At the PBEsol level, W substituting for Fe (site 2 of 4) in Fe13Ge3 (Pm-3m) (1 in 26) shows a density of states within about 0.4 eV of the Fermi level of 0.887 states/eV per atom, a spin polarisation near the Fermi level of 1.11 %, a net spin moment of the cell of 43.41 μB and a largest spin moment on one atom of 2.558 μB.
At the r2SCAN level, CrNi15Ge4 (P4/mmm) shows a mean Bader basin volume (Cr) of 9.6 Å³, a mean Bader basin volume (Ni) of 10.7 Å³ and a mean Bader basin volume (Ge) of 12.3 Å³.
According to DD-RSH-CAM with spin-orbit coupling, monoclinic Y2MoO6 has a calculated excess of the least direct gap over the band gap by DD-RSH-CAM of 0.02 eV.
At the SevenNet-l3i5+D3(BJ) (machine-learned potential) level, GeCl4 (I-42m) shows a lowest optical phonon at the zone centre (negative if imaginary) of 54.10 cm⁻¹.
According to r2SCAN, La3WO6(BO3) (P6_3) has a highest polar longitudinal frequency of 1321 cm-1.
At the r2SCAN level, Cu5Zn7In (Imm2) shows an electrons per atom (filled shells, Cu 3d) of 9.8, a band centre from the Fermi level (filled shells, Cu 3d) of -3.57 eV, an electrons per atom (filled shells, Zn 3d) of 10, a band centre from the Fermi level (filled shells, Zn 3d) of -7.92 eV, an electrons per atom (filled shells, In 5s) of 1.5 and a band centre from the Fermi level (filled shells, In 5s) of -5.83 eV.
According to r2SCAN, Ca4InSn2 (R-3m) has a bulk modulus of 35 GPa.
According to r2SCAN, HfCrRuAl (F-43m) has an energy above hull of 0.0 meV/atom, a cohesive energy of 5.51 eV/atom, a density of 9.62 g/cm³ and a formation energy with spin-orbit coupling of -0.574 eV/atom.
At the r2SCAN level, Na6ZrO5 (I4mm) shows a distance to the next valence band of 0.38 eV.
According to PBEsol, Ba2AlTaO6 (P4/mmm) has a lowest optical phonon at the zone centre (negative if imaginary) of 103.6 cm⁻¹, a mean electronic relative permittivity of 4.958 and a long-wavelength refractive index (mean over directions) of 2.227.
At the r2SCAN+rVV10 level, TaS2 (P6_3/mmc) shows a magnetisation of 0.13 T and a spin polarisation at Fermi level of -54 %.
At the r2SCAN+rVV10 level, C5H6Cl2HgI2N2 (P-1) shows a formation energy of -0.12 eV/atom.
At the r2SCAN+rVV10 level, RbCaYBr6 (P-31c) shows a quadrupole coupling size (Ca) of 0.076 MHz, a highest NQR line (Ca) of 0.016 MHz, a field gradient Vzz (Y) of -0.61 ×10²¹ V/m², a field gradient's asymmetry (Y) of 0.00, a field gradient Vzz (Br) of -7.18 ×10²¹ V/m² and a field gradient's asymmetry (Br) of 0.89.
At the PET-OMAD-S (machine-learned potential) level, AuAg2Zn (P4/mmm) shows a lowest optical phonon at the zone centre (negative if imaginary) of 89.02 cm⁻¹.
At the PBEsol+DMFT level, Cr5NiTe8 (P2/m) shows a largest lasting moment of a d shell in the paramagnet of 3.928 μB and a largest instantaneous moment of a d shell of 4.074 μB.
At the PBEsol level, LiLaSn2O6 (R3) shows an elastic Debye temperature of 453.8 K.
Experiment gives K2Si4O9 (amorphous) a refractive index of 1.495 (at 589 nm). According to r2SCAN shifted to the HSE06 gap, K2Si4O9 wadeite has a refractive index at 589 nm (across c) of 1.61 and a refractive index at 589 nm (along c) of 1.62.
According to r2SCAN, Sr6Bi3IBr2 (C2/m) has a lattice constant a of 8.458 Å, a lattice constant b of 14.64 Å, a lattice constant c of 8.105 Å, a density of 5.080 g/cm³, a mean distance to the nearest neighbour of 3.328 Å and a β of the conventional cell of 110.4 °.
At the HSE06 with spin–orbit coupling level, holes in cubic perovskite KMgH3 shows a Seebeck coefficient at 900 K (doping 1e+18 per cm³) of 708 μV/K, a Seebeck coefficient at 900 K (doping 1e+19 per cm³) of 510 μV/K, a Seebeck coefficient at 900 K (doping 1e+20 per cm³) of 314 μV/K and a Seebeck coefficient at 900 K (doping 1e+21 per cm³) of 141 μV/K.
According to r2SCAN, Zr4MoPd (P4/mmm) has a resistivity times mean free path, ρλ (along c) of 13.66 10⁻¹⁶ Ω m².
According to r2SCAN with HSE06 band edges, lithium incorporated on the magnesium sublattice in ordered Mg0.8Zn0.2O (C2/m) (4i site, fractional coordinates 0.2, 0, 0.8, growth regime where this defect forms most readily) (remark: further charges may be stable) has a formation energy with Fermi level at valence band top (charge 0) of 1.09 eV and a formation energy with Fermi level at valence band top (charge -1) of 2.19 eV.
According to r2SCAN, BaCr2P2 (I4/mmm) has a largest atomic moment of 2.80 μB, a magnetisation of 0.00 T, a size of the spin polarisation at Fermi level of 0.00 % and a lead of parallel spins over the best other order of -129 meV per magnetic atom.
According to r2SCAN, UReB4 (Pbam) has a net magnetic moment of 0.00 μB/atom.
At the r2SCAN+rVV10 level, K2Mo3As3 (P-6m2) shows an elastic constant (C11) of 59.4 GPa, an elastic constant (C12) of 18.8 GPa, an elastic constant (C13) of 16.7 GPa, an elastic constant (C33) of 229 GPa and an elastic constant (C44) of 18.3 GPa.
At the r2SCAN+U level, FrNiFeF6 (Imma) shows a net magnetic moment of 0.33 μB/atom.
At the r2SCAN level, Sm(SO4)(OH) (P2_1/c) shows a static dielectric constant of 9.3.
At the r2SCAN+rVV10 level, a-(HfO2)0.89(BaO)0.11 (remark: a learned potential made the glass) shows a harmonic heat capacity (500 K) of 0.317 J/(g K) and a harmonic heat capacity (600 K) of 0.327 J/(g K).
At the r2SCAN level, Co6Ga5Ge(010) surface (Cmmm) (d_slab = 18.1 Å) shows a calculated band gap of 0.00 eV.
At the MS-PBEl level, Ta4Cr3 (I4/mmm) shows a density of states within about 0.2 eV of the Fermi level of 1.141 states/eV per atom.
At the r2SCAN level, ScTaCoRu (P4mm) shows a magnetisation of 0.20 T and a spin polarisation at Fermi level of 73 %.
According to r2SCAN, Au5ZnBi (P4/mmm) has a unscreened plasma energy of free electrons of 5.94 eV, a least unscreened plasma energy over polarisations of 5.66 eV, a plasmonic quality −ε1/ε2 at 633 nm of 1.4, a sunlight absorbed by an opaque piece of 22 %, a daylight through a 10 nm film of 28 % and a width of hyperbolic range of 0.00 eV.
According to HSE06, vanadium incorporated on the copper sublattice in Y3CuO6 (P-1) (remark: further charges may be stable) has a transition level above valence band (+2/+1) of 0.74 eV, a transition level below conduction band (+2/+1) of 1.52 eV, a transition level above valence band (+1/0) of 1.60 eV and a transition level below conduction band (+1/0) of 0.65 eV.